DFT results

Within r²SCAN+rVV10, monoclinic RuIrSb₆ (space group #12) is found to have an energy above the convex hull of 43 meV atom⁻¹, a cohesive energy of the solid of 4.14 eV per atom, a density of states at the Fermi level of 0.62 per eV per atom, a bare electronic specific heat coefficient γ of 11.60 mJ/(mol K²), a mass density of 8.48 g/cm³ and a formation energy with SOC of -0.258 eV per atom.
Within PBEsol, RuPdSi (space group F-43m) is found to have a lowest ω_opt(Γ) (< 0 if imaginary) of 223.9 cm-1, a linear CTE α_avg (300 K) of 6.741 ×10⁻⁶ K⁻¹, a mean Gruneisen parameter ⟨γ⟩ (300 K) of 1.687, a constant-pressure heat capacity (Cp) at 300 K of 68.64 J/(mol K) and a S(298.15 K) of 81.48 J/(mol K).
Within r2SCAN, orthorhombic CaMnOS (space group #36) is found to have a heat capacity at 50 K and constant volume of 17.6 J/(mol K), a heat capacity at 100 K and constant volume of 45.6 J/(mol K), a heat capacity at 200 K and constant volume of 75.6 J/(mol K), a heat capacity at 298 K and constant volume of 86.8 J/(mol K), a heat capacity at 600 K and constant volume of 96.0 J/(mol K) and a heat capacity at 1000 K and constant volume of 98.4 J/(mol K).
Co3NiAl4 (space group Im-3m) was studied in PBEsol+DMFT, where its Sommerfeld coefficient γ equals 25.112 mJ/(mol K²).
orthorhombic ScPtSi (space group #62) was studied in r2SCAN, where its phonon entropy at 50 K equals 8.4 J/(mol K), its phonon entropy at 100 K equals 28.5 J/(mol K), its phonon entropy at 200 K equals 64.5 J/(mol K), its phonon entropy at 298 K equals 90.6 J/(mol K), its phonon entropy at 600 K equals 140.4 J/(mol K) and its phonon entropy at 1000 K equals 177.9 J/(mol K).
Within r2SCAN, rhombohedral SrRuGa₂ (space group #166) is found to have an energy above the convex hull of 58 meV atom⁻¹, a cohesive energy of the solid of 3.84 eV per atom, a density of states at the Fermi level of 0.42 per eV per atom, a bare electronic specific heat coefficient γ of 3.92 mJ/(mol K²) and a mass density of 6.21 g/cm³.
tetragonal Na3SbS4 (space group P-421c) was studied in r2SCAN, where its heat capacity at 50 K and constant volume equals 69.6 J/(mol K), its heat capacity at 100 K and constant volume equals 129.6 J/(mol K), its heat capacity at 200 K and constant volume equals 172.0 J/(mol K), its heat capacity at 298 K and constant volume equals 185.6 J/(mol K), its heat capacity at 600 K and constant volume equals 196.0 J/(mol K) and its heat capacity at 1000 K and constant volume equals 198.4 J/(mol K).
Within PBEsol+DMFT, PtPd2 (space group P-3m1) (+3% biaxial strain in the (0001) plane) is found to have a Sommerfeld coefficient γ of 12.279 mJ/(mol K²).